Calculated properties

## CaWO4 (I41/a), +3% biaxial strain in the (100) plane
GGA-PBEsol results
remark: doubtful
hole mass (harmonic mean over directions): 2.031 m_e

## CaMgZnWO$_{6}$ (R3, No. 146)
HSE results
hole mass (harmonic mean over directions): 3.558 m_e
energy of mixing from CaZn2WO6 and CaMg2WO6 in the R3 structure: 8.788 meV/atom

## K$_{2}$HfClBr$_{5}$ (I4mm, No. 107)
TASK results
remark: doubtful
hole mass (harmonic mean over directions): 1.345 m_e

## W2O2I3Br5 (P1)
r²SCAN results
remark: doubtful
hole mass (harmonic mean over directions): 0.826 m_e